compound; space group; method; result
LiCa2Ga2N2F; I4/mmm; r²SCAN; total spin moment per formula unit 0.00 μB
Tl₄TiO₄; I4₁/a; r²SCAN; magnetic moment 0.00 μB per formula unit